Computed values

At the PBEsol+DMFT level, Fe2CuAl3 (P4/mmm) shows an electronic specific-heat coefficient γ of 18.228 mJ/(mol K²).
At the PBEsol+DMFT level, HfVPtS6 (P3m1) (cell parameters taken from HfNbPtS6) shows an electronic specific-heat coefficient γ of 39.996 mJ/(mol K²).